Simulation summary

ScRuGa in Imma, No. 74 was studied in r2SCAN+rVV10, where its cell volume V equals 194.4 Å³ and its number of atoms in the cell equals 12.
Within r²SCAN, Sn3SiGe4 in P-43m is found to have a conventional cell volume of 213.6 Å³ and a number of formula units Z of 1.
Within PET-OMat-S (machine-learned potential), PtAlIn in P4/nmm is found to have a unit cell volume of 119.9 Å³, a number of formula units Z of 2 and a volume per atom of 19.99 Å³.
Ni3In2Bi2 in C2/m was studied in r²SCAN, where its conventional cell volume (Z = 2) equals 269.0 Å³ and its volume per atom equals 19.21 Å³.
Within r²SCAN, wurtzite AlSb is found to have a unit cell volume (4 atoms) of 117.9 Å³ and a volume per atom of 29.47 Å³.
Within r²SCAN, LiNbS3 in R3c is found to have a unit cell volume (hexagonal axes, 30 atoms) of 585.8 Å³.
Within MACE-MPA-0 (machine-learned potential), ScNiO3 in R3c, No. 161 is found to have a conventional cell volume (hexagonal axes) of 319.4 Å³ and a number of formula units Z of 6.
Within r2SCAN+rVV10, CsPbRhCl6 in P312, No. 149 is found to have a volume of the conventional unit cell (9 atoms) of 303.9 Å³ and a volume per atom of 33.77 Å³.
Within WC, Hg3PbTe4 in P-43m, No. 215 is found to have a unit cell volume (8 atoms) of 293.0 Å³.
Within GGA-PBE, MoS2 in P63/mmc is found to have a cell volume of 132.8 Å³ and a number of formula units Z of 2.
Within HSE06+D3, C2INO in P-1, No. 2 is found to have a cell volume V (Z = 2) of 229.8 Å³.
Within PBE0, Ca2(CN2)F2 in P21/m, No. 11 is found to have a unit cell volume of 201.3 Å³ and a number of atoms in the cell of 14.
Within rev-vdW-DF2, PbMgS2 in P-6m2, No. 187 is found to have a unit-cell volume (Z = 2) of 237.9 Å³.
Within SCAN+rVV10, YNaPb2S4 in P2/m, No. 10 is found to have a unit-cell volume (Z = 1) of 192.3 Å³.
Within r²SCAN, NbBeSi in Pnma, No. 62 is found to have a volume of the conventional unit cell of 151.2 Å³ and a number of formula units Z of 4.
KNCO in R3m, No. 160 was studied in GGA-PBEsol, where its unit cell volume (hexagonal axes, Z = 3) equals 237.0 Å³.
Within GGA-PBE, VWC in P3m1, No. 156 is found to have a cell volume V (Z = 1) of 35.43 Å³.
Within GGA-PBEsol, Ta2O5 in Cmmm is found to have a volume of the conventional unit cell (Z = 2) of 193.5 Å³.
Nb2Au3 in I4/mmm, No. 139 was studied in GGA-PBEsol, where its unit cell volume equals 169.7 Å³ and its number of atoms in the cell equals 10.
NaOH·4H2O in C2, No. 5 was studied in r2SCAN+rVV10, where its unit cell volume equals 509.4 Å³ and its number of formula units Z equals 4.
Ca2LaZn6 in P6/mmm was studied in r²SCAN, where its volume of the conventional unit cell (9 atoms) equals 199.4 Å³.
RuCu3Al4 in P4/mmm, No. 123 was studied in r²SCAN, where its unit cell volume (8 atoms) equals 104.3 Å³.
WMo2Pt in P42/mmc, No. 131 was studied in GGA-PBEsol, where its unit cell volume (8 atoms) equals 122.5 Å³ and its volume per atom equals 15.31 Å³.
Within r²SCAN, SrCo2Al3 in Cmcm, No. 63 is found to have a unit cell volume (Z = 4) of 419.5 Å³.
Na3NdBr6 in R-3, No. 148 was studied in r2SCAN+rVV10, where its conventional cell volume (hexagonal axes) equals 935.4 Å³ and its number of atoms in the cell equals 30.
Within r²SCAN, Ni2Mo3O8 in P63mc is found to have a conventional cell volume of 281.3 Å³ and a number of formula units Z of 2.
LuIBr in P21/m, No. 11 was studied in rVV10, where its unit cell volume (6 atoms) equals 188.2 Å³.
Within MACE-MPA-0 (machine-learned potential), Zn2GeSiAs4 in I-42m is found to have a unit cell volume of 367.1 Å³, a number of formula units Z of 2 and a volume per atom of 22.94 Å³.
WReSSe3 in Pmn21, No. 31 was studied in LDA, where its unit cell volume (Z = 2) equals 224.8 Å³.
Within EAM (force field), ε-Fe is found to have a unit-cell volume of 23.43 Å³, a number of atoms in the cell of 2 and a volume per atom of 11.71 Å³.
Within r2SCAN+rVV10, C12H30N2O7 in R3 is found to have a unit cell volume (hexagonal axes, Z = 3) of 1125 Å³.
Within r2SCAN+rVV10, Sr3Cu2Sc2O5S2 in I4/mmm, No. 139 is found to have a conventional cell volume of 423.9 Å³ and a number of atoms in the cell of 28.